## Ca2B6O11 (space group P21/c), V on Ca's site, site 4e at 0.42 0.16 0.64, in the growth that favours it most
r²SCAN with HSE06 band edges results
defect formation energy at mid-gap: 0.93 eV

## TiFeRuSi (space group F-43m), B on Si's site, in the growth that favours it most
r²SCAN with HSE06 band edges results
defect formation energy at mid-gap: 2.26 eV

## LaMg3Bi3 (space group R-3), La vacancy, in the growth that favours it most
r²SCAN+rVV10 with HSE06 band edges results
defect formation energy at mid-gap: 0.88 eV

## Sn(SO3)2 (space group P21/c), Cl on O's site, site 4e at 0.09 0.08 0.75, in the growth that favours it most
r²SCAN with HSE06 band edges results
defect formation energy at mid-gap: 1.77 eV